Task: estimate the r2SCAN result for V₆FeNi (No. 200).
Answer: tensile strain at maximum stress 20 % and [100] ideal tensile strength 27.9 GPa